First-principles data

[r2SCAN+U] TlBe₂MoF₈ in R3̄: E_above_hull = 7 meV per atom, density ρ = 4.65 g/cm3, formation energy with SOC = -3.005 eV atom⁻¹
[r²SCAN] Sr₄Ag₃Ge in Pmm2: μ_0M_s = 0.014 T, degree of spin polarisation at the Fermi energy = -12 %